Simulation summary

[LDA] WMoSi2 (P-6m2): formation energy per atom = -0.25 eV per atom